DFT results

Task: estimate the HSE06 with spin–orbit coupling result for holes in TiSnO3 (titanium tin oxide) in No. 11.
Answer: thermopower S with 1e+18 carriers/cm³ at 900 K 710 uV/K, thermopower S with 1e+19 carriers/cm³ at 900 K 512 uV/K, thermopower S with 1e+20 carriers/cm³ at 900 K 316 uV/K and thermopower S with 1e+21 carriers/cm³ at 900 K 136 uV/K

Q: What does HSE06 with spin–orbit coupling give for holes in Ca2PtSnO6 (calcium platinum tin oxide) in No. 14?
A: The thermopower S with 1e+18 carriers/cm³ at 900 K is 740 uV/K, the thermopower S with 1e+19 carriers/cm³ at 900 K is 541 uV/K, the thermopower S with 1e+20 carriers/cm³ at 900 K is 345 uV/K and the thermopower S with 1e+21 carriers/cm³ at 900 K is 158 uV/K.

Task: estimate the r2SCAN with spin–orbit coupling result for conduction electrons in CuGaCl4 (copper gallium chloride) in No. 112.
Answer: thermopower S with 1e+18 carriers/cm³ at 900 K -554 uV/K, thermopower S with 1e+19 carriers/cm³ at 900 K -357 uV/K, thermopower S with 1e+20 carriers/cm³ at 900 K -173 uV/K and thermopower S with 1e+21 carriers/cm³ at 900 K -48 uV/K

Q: What does r2SCAN with spin–orbit coupling give for holes in In2AlAs3 in I-4m2 (remark: The undoped crystal's own electrons and holes change the coefficient by 10 μV/K or more up to 10¹⁸ per cm³ at 900 K, and the second set's often at heavier doping and lower temperature too. Those values hang on the gap, and on giving electrons and holes the same relaxation time. r2SCAN usually makes a gap too narrow. HSE06 gives these bands a gap of 1.03 eV)?
A: The thermopower S with 1e+18 carriers/cm³ at 900 K is 545 uV/K, the thermopower S with 1e+19 carriers/cm³ at 900 K is 439 uV/K, the thermopower S with 1e+20 carriers/cm³ at 900 K is 255 uV/K and the thermopower S with 1e+21 carriers/cm³ at 900 K is 113 uV/K.

Task: estimate the r2SCAN with spin–orbit coupling result for conduction electrons in CuMg2InSe4 (copper magnesium indium selenide) in No. 8 (remark: The undoped crystal's own electrons and holes change the coefficient by 10 μV/K or more up to 10¹⁸ per cm³ at 600 K and up to 10¹⁹ at 900 K, and the second set's often at heavier doping and lower temperature too. Those values hang on the gap, and on giving electrons and holes the same relaxation time. r2SCAN usually makes a gap too narrow. HSE06 gives these bands a gap of 1.02 eV).
Answer: thermopower S with 1e+18 carriers/cm³ at 900 K -124 uV/K, thermopower S with 1e+19 carriers/cm³ at 900 K -143 uV/K and thermopower S with 1e+20 carriers/cm³ at 900 K -87 uV/K

Q: What does HSE06 with spin–orbit coupling give for holes in LiNO3·3H2O in No. 63 (remark: The holes are so heavy that they may hop rather than move in bands, which the calculation assumes)?
A: The thermopower S with 1e+18 carriers/cm³ at 900 K is 834 uV/K, the thermopower S with 1e+19 carriers/cm³ at 900 K is 636 uV/K, the thermopower S with 1e+20 carriers/cm³ at 900 K is 438 uV/K and the thermopower S with 1e+21 carriers/cm³ at 900 K is 237 uV/K.

Q: What does r2SCAN with spin–orbit coupling give for electrons in Ba4Te3Se in Cmmm?
A: The thermopower S with 1e+18 carriers/cm³ at 900 K is -636 uV/K, the thermopower S with 1e+19 carriers/cm³ at 900 K is -438 uV/K, the thermopower S with 1e+20 carriers/cm³ at 900 K is -245 uV/K and the thermopower S with 1e+21 carriers/cm³ at 900 K is -89 uV/K.

Task: estimate the HSE06 with spin–orbit coupling result for electrons in CaLu2O4 in Pnma.
Answer: thermopower S with 1e+18 carriers/cm³ at 900 K -610 uV/K, thermopower S with 1e+19 carriers/cm³ at 900 K -412 uV/K, thermopower S with 1e+20 carriers/cm³ at 900 K -220 uV/K and thermopower S with 1e+21 carriers/cm³ at 900 K -70 uV/K

Q: What does r2SCAN with spin–orbit coupling give for conduction electrons in sulvanite-type Cu3VSe4 (remark: The undoped crystal's own electrons and holes change the coefficient by 10 μV/K or more up to 10¹⁹ per cm³ at 900 K, and the second set's often at heavier doping and lower temperature too. Those values, of which some even have their sign reversed, hang on the gap, and on giving electrons and holes the same relaxation time. r2SCAN usually makes a gap too narrow. HSE06 gives these bands a gap of 1.69 eV)?
A: The thermopower S with 1e+18 carriers/cm³ at 900 K is 246 uV/K, the thermopower S with 1e+19 carriers/cm³ at 900 K is -509 uV/K, the thermopower S with 1e+20 carriers/cm³ at 900 K is -425 uV/K and the thermopower S with 1e+21 carriers/cm³ at 900 K is -233 uV/K.

Q: What does r2SCAN with spin–orbit coupling give for electrons in PbMgF6 in R-3?
A: The thermopower S with 1e+18 carriers/cm³ at 900 K is -618 uV/K, the thermopower S with 1e+19 carriers/cm³ at 900 K is -420 uV/K, the thermopower S with 1e+20 carriers/cm³ at 900 K is -229 uV/K and the thermopower S with 1e+21 carriers/cm³ at 900 K is -79 uV/K.

Task: estimate the hybrid DFT (HSE06) result for holes in CsTbS2 (cesium terbium sulfide) in No. 166.
Answer: thermopower S with 1e+18 carriers/cm³ at 900 K 753 uV/K, thermopower S with 1e+19 carriers/cm³ at 900 K 555 uV/K, thermopower S with 1e+20 carriers/cm³ at 900 K 360 uV/K and thermopower S with 1e+21 carriers/cm³ at 900 K 186 uV/K

Q: What does r2SCAN with spin–orbit coupling give for holes in rhombohedral NaAsF6 in R-3 (remark: The holes are so heavy that they may hop rather than move in bands, which the calculation assumes)?
A: The thermopower S with 1e+18 carriers/cm³ at 900 K is 987 uV/K, the thermopower S with 1e+19 carriers/cm³ at 900 K is 790 uV/K, the thermopower S with 1e+20 carriers/cm³ at 900 K is 592 uV/K and the thermopower S with 1e+21 carriers/cm³ at 900 K is 393 uV/K.

Q: What does r2SCAN with spin–orbit coupling give for holes in K2TiF6 (potassium titanium fluoride) in No. 186 (remark: The holes are so heavy that they may hop rather than move in bands, which the calculation assumes)?
A: The thermopower S with 1e+18 carriers/cm³ at 900 K is 928 uV/K, the thermopower S with 1e+19 carriers/cm³ at 900 K is 730 uV/K, the thermopower S with 1e+20 carriers/cm³ at 900 K is 532 uV/K and the thermopower S with 1e+21 carriers/cm³ at 900 K is 334 uV/K.

Task: estimate the r2SCAN with spin–orbit coupling result for conduction electrons in 3R-CuAlO2.
Answer: thermopower S with 1e+18 carriers/cm³ at 900 K -634 uV/K, thermopower S with 1e+19 carriers/cm³ at 900 K -437 uV/K, thermopower S with 1e+20 carriers/cm³ at 900 K -247 uV/K and thermopower S with 1e+21 carriers/cm³ at 900 K -118 uV/K

Task: estimate the HSE06 with spin–orbit coupling result for holes in high-temperature clinoenstatite (MgSiO3) in C2/c.
Answer: thermopower S with 1e+18 carriers/cm³ at 900 K 778 uV/K, thermopower S with 1e+19 carriers/cm³ at 900 K 579 uV/K, thermopower S with 1e+20 carriers/cm³ at 900 K 381 uV/K and thermopower S with 1e+21 carriers/cm³ at 900 K 182 uV/K

Q: What does r2SCAN with spin–orbit coupling give for electrons in HgCd2Se2S in Cmc21 (remark: The undoped crystal's own electrons and holes change the coefficient by 10 μV/K or more up to 10¹⁸ per cm³ at 900 K, and the second set's often at heavier doping and lower temperature too. Those values hang on the gap, and on giving electrons and holes the same relaxation time. r2SCAN usually makes a gap too narrow. HSE06 gives these bands a gap of 1.11 eV)?
A: The thermopower S with 1e+18 carriers/cm³ at 900 K is -304 uV/K and the thermopower S with 1e+19 carriers/cm³ at 900 K is -157 uV/K.

Q: What does HSE06 with spin–orbit coupling give for holes in SrMg2N2 (strontium magnesium nitride) in No. 164?
A: The thermopower S with 1e+18 carriers/cm³ at 900 K is 829 uV/K, the thermopower S with 1e+19 carriers/cm³ at 900 K is 630 uV/K, the thermopower S with 1e+20 carriers/cm³ at 900 K is 433 uV/K and the thermopower S with 1e+21 carriers/cm³ at 900 K is 242 uV/K.

Task: estimate the r2SCAN with spin–orbit coupling result for electrons in H5As3O10 in P-1.
Answer: thermopower S with 1e+18 carriers/cm³ at 900 K -560 uV/K, thermopower S with 1e+19 carriers/cm³ at 900 K -363 uV/K and thermopower S with 1e+20 carriers/cm³ at 900 K -178 uV/K

Task: estimate the HSE06 with spin–orbit coupling result for conduction electrons in half-Heusler ScNiBi in No. 216.
Answer: thermopower S with 1e+18 carriers/cm³ at 900 K -16 uV/K, thermopower S with 1e+19 carriers/cm³ at 900 K -38 uV/K, thermopower S with 1e+20 carriers/cm³ at 900 K -187 uV/K and thermopower S with 1e+21 carriers/cm³ at 900 K -132 uV/K

Task: estimate the r2SCAN with spin–orbit coupling result for conduction electrons in CsLi2(NH2)3 in No. 63.
Answer: thermopower S with 1e+18 carriers/cm³ at 900 K -544 uV/K, thermopower S with 1e+19 carriers/cm³ at 900 K -347 uV/K and thermopower S with 1e+20 carriers/cm³ at 900 K -164 uV/K

Q: What does HSE06 with spin–orbit coupling give for holes in SrCaZnAs2 (strontium calcium zinc arsenide) in No. 36?
A: The thermopower S with 1e+18 carriers/cm³ at 900 K is 595 uV/K, the thermopower S with 1e+19 carriers/cm³ at 900 K is 400 uV/K, the thermopower S with 1e+20 carriers/cm³ at 900 K is 219 uV/K and the thermopower S with 1e+21 carriers/cm³ at 900 K is 91 uV/K.

Task: estimate the r2SCAN with spin–orbit coupling result for holes in Ba8As5F in No. 82 (remark: The undoped crystal's own electrons and holes change the coefficient by 10 μV/K or more up to 10¹⁸ per cm³ at 900 K, and the second set's often at heavier doping and lower temperature too. Those values hang on the gap, and on giving electrons and holes the same relaxation time. r2SCAN usually makes a gap too narrow. HSE06 gives these bands a gap of 1.40 eV).
Answer: thermopower S with 1e+18 carriers/cm³ at 900 K 620 uV/K, thermopower S with 1e+19 carriers/cm³ at 900 K 497 uV/K, thermopower S with 1e+20 carriers/cm³ at 900 K 302 uV/K and thermopower S with 1e+21 carriers/cm³ at 900 K 125 uV/K

Q: What does HSE06 with spin–orbit coupling give for holes in V2WO8 (vanadium tungsten oxide) in No. 8?
A: The thermopower S with 1e+18 carriers/cm³ at 900 K is 805 uV/K, the thermopower S with 1e+19 carriers/cm³ at 900 K is 607 uV/K, the thermopower S with 1e+20 carriers/cm³ at 900 K is 410 uV/K and the thermopower S with 1e+21 carriers/cm³ at 900 K is 222 uV/K.

Task: estimate the HSE06 with spin–orbit coupling result for electrons in Ca2MgO3 in Immm.
Answer: thermopower S with 1e+18 carriers/cm³ at 900 K -659 uV/K, thermopower S with 1e+19 carriers/cm³ at 900 K -462 uV/K, thermopower S with 1e+20 carriers/cm³ at 900 K -273 uV/K and thermopower S with 1e+21 carriers/cm³ at 900 K -117 uV/K

Task: estimate the HSE06 with spin–orbit coupling result for holes in ordered InAs0.75P0.25 in No. 215.
Answer: thermopower S with 1e+18 carriers/cm³ at 900 K 202 uV/K, thermopower S with 1e+19 carriers/cm³ at 900 K 424 uV/K, thermopower S with 1e+20 carriers/cm³ at 900 K 246 uV/K and thermopower S with 1e+21 carriers/cm³ at 900 K 108 uV/K

Task: estimate the HSE06 with spin–orbit coupling result for electrons in YbMgNiH4 in P213.
Answer: thermopower S with 1e+18 carriers/cm³ at 900 K -794 uV/K, thermopower S with 1e+19 carriers/cm³ at 900 K -596 uV/K, thermopower S with 1e+20 carriers/cm³ at 900 K -398 uV/K and thermopower S with 1e+21 carriers/cm³ at 900 K -201 uV/K

Task: estimate the HSE06 with spin–orbit coupling result for conduction electrons in zinc-blende InSb in No. 216.
Answer: thermopower S with 1e+18 carriers/cm³ at 900 K -107 uV/K and thermopower S with 1e+19 carriers/cm³ at 900 K -115 uV/K

Q: What does HSE06 with spin–orbit coupling give for electrons in BaTeSe in Imm2?
A: The thermopower S with 1e+18 carriers/cm³ at 900 K is -13 uV/K, the thermopower S with 1e+19 carriers/cm³ at 900 K is -13 uV/K, the thermopower S with 1e+20 carriers/cm³ at 900 K is -12 uV/K and the thermopower S with 1e+21 carriers/cm³ at 900 K is -2 uV/K.

Task: estimate the r2SCAN with spin–orbit coupling result for electrons in Bi2TeS5 in Cmcm (remark: The undoped crystal's own electrons and holes change the coefficient by 10 μV/K or more up to 10¹⁹ per cm³ at 600 K and up to 10¹⁹ at 900 K, and the second set's often at heavier doping and lower temperature too. Those values hang on the gap, and on giving electrons and holes the same relaxation time. r2SCAN usually makes a gap too narrow. HSE06 gives these bands a gap of 0.59 eV).
Answer: thermopower S with 1e+18 carriers/cm³ at 900 K -196 uV/K, thermopower S with 1e+19 carriers/cm³ at 900 K -225 uV/K, thermopower S with 1e+20 carriers/cm³ at 900 K -179 uV/K and thermopower S with 1e+21 carriers/cm³ at 900 K -31 uV/K

Task: estimate the HSE06 with spin–orbit coupling result for electrons in CaCdGe in P-62m.
Answer: thermopower S with 1e+18 carriers/cm³ at 900 K -72 uV/K, thermopower S with 1e+19 carriers/cm³ at 900 K -77 uV/K, thermopower S with 1e+20 carriers/cm³ at 900 K -114 uV/K and thermopower S with 1e+21 carriers/cm³ at 900 K -103 uV/K

Task: estimate the HSE06 with spin–orbit coupling result for conduction electrons in Na3MoO3N in No. 31.
Answer: thermopower S with 1e+18 carriers/cm³ at 900 K -756 uV/K, thermopower S with 1e+19 carriers/cm³ at 900 K -558 uV/K, thermopower S with 1e+20 carriers/cm³ at 900 K -362 uV/K and thermopower S with 1e+21 carriers/cm³ at 900 K -184 uV/K

Task: estimate the HSE06 with spin–orbit coupling result for holes in Bi4In2S9 in P-3c1.
Answer: thermopower S with 1e+18 carriers/cm³ at 900 K 474 uV/K, thermopower S with 1e+19 carriers/cm³ at 900 K 389 uV/K, thermopower S with 1e+20 carriers/cm³ at 900 K 202 uV/K and thermopower S with 1e+21 carriers/cm³ at 900 K 66 uV/K